Q: What does HSE06 give for the (11$\bar{2}$0) surface of TiTaZnC in R3m, #160 (4.6 Å thick film)?
A: The computed E$_{gap}$ is 0.00 eV.

Q: What does r2SCAN give for CrMnFe in P3m1, #156?
A: The magnetization M is 1.22 Bohr magnetons per atom.